Simulation summary

Formula & Symmetry & Theory & Result \\
\hline
Ca4Te3Br2 & C2/m & r2SCAN+rVV10 & energy above hull 44 meV/atom; cohesive energy 4.15 eV/atom; density 3.88 g/cm³; formation energy with spin-orbit coupling -1.999 eV/atom \\
InGeF$_5$ & C2/m, monoclinic & r2SCAN+rVV10 & energy above hull 158 meV/atom; cohesive energy 4.01 eV/atom; density 4.43 g/cm³ \\